Simulation summary

GdO(IO3) [Pca21] by r²SCAN+rVV10 → sizes of spin moments (with spin-orbit coupling, Gd) 6.81 μB
La₂UZrN₄ [P2/m, No. 10] by r2SCAN → sizes of spin moments (with spin-orbit coupling, U) 0.71 μB
Fr₃TcO₃ [P2₁/m, No. 11] by r²SCAN+rVV10 → sizes of spin moments (with spin-orbit coupling, Tc) 0.88 μB
SrPuCl6 [R-3] by r²SCAN+rVV10 → sizes of spin moments (with spin-orbit coupling, Pu) 3.67 μB, net spin moment (with spin-orbit coupling) 3.84 μB per formula unit
BaPuO₃ [Pnma, No. 62] by r2SCAN → sizes of spin moments (with spin-orbit coupling, Pu) 3.39 μB, net spin moment (with spin-orbit coupling) 3.83 μB per formula unit
AgAmBr6 [C2/m] by r²SCAN+rVV10 → sizes of spin moments (with spin-orbit coupling, Ag) 0.30 μB, sizes of spin moments (with spin-orbit coupling, Am) 5.19 μB, sizes of spin moments (with spin-orbit coupling, Br) 0.16 μB
Hg3CrO2F6 [C2/m] by r²SCAN+U+rVV10 → sizes of spin moments (with spin-orbit coupling, Cr) 1.64 μB
CuHgF₄ [I4/mcm, No. 140] by r2SCAN → sizes of spin moments (with spin-orbit coupling, Cu) 0.75 μB